Simulation summary

M'-type YTaO₄, oxygen diffusion via vacancies, ion charge: -2, path: the easiest by r2SCAN on a learned potential's paths → activation barrier for hopping 0.97 eV
tetragonal AgZn₂AlS₄ [I-42m], nickel incorporated on the zinc sublattice (NiZn) by HSE06 → transition level ε(0/-) measured from the VBM 2.18 eV, transition level ε(0/-) measured down from the CBM 0.91 eV
Hf3NbCN3 [Pm-3m] by PET-OMAD-S (machine-learned potential) → lowest zone-centre optic mode frequency (negative when imaginary) 103.7 cm-1
SrYCu2 [Amm2] by r2SCAN → E_f -0.05 eV atom⁻¹
monoclinic Hf₄Fe₂In₅ [P2/m] by r2SCAN → elastic constant C46 1.9 GPa
NiRh4 [I4/m] by r2SCAN → E_f 0.03 eV atom⁻¹
amorphous Se₅₃Ge₃₉S₈ by r2SCAN with HSE06's shift (remark: a learned potential made the glass) → index of refraction at 1550 nm 2.721
B₃₂Ti₃₀Ta₂₃W₁₅ glass by r2SCAN (remark: a learned potential made the glass; this method failed its lab check) → κ_tot at 600 K 8.25 W m-1 K-1
trigonal Ba₃CaSb₂O₉ [P-3m1] by r2SCAN → conduction-band density-of-states effective mass 0.33 m0, N_c at 300 K 4.8e+18 cm^-3, energy separation between the two lowest conduction bands 3.49 eV, m_h 2.3 m0, hole density-of-states effective mass 6.6 m0, valence-band effective DOS at 300 K 4.2e+20 cm^-3
rhombohedral K₂RuTe₃O₁₂ [R-3m] by r2SCAN → CBM effective mass 5.10 m0
K2Mn(SO4)F3 [P21/c] by r2SCAN+U shifted to the HSE06 gap → RI (long-wavelength limit) 1.54, clamped-ion dielectric permittivity ε(∞) 2.37, index of refraction at 589 nm 1.56, long-wavelength refractive-index anisotropy 0.063, birefringence value (Δn) at λ = 589 nm 0.075, V_d 44
monoclinic CaYP₇O₂₀ [C2/c] by r2SCAN → bulk modulus 43 GPa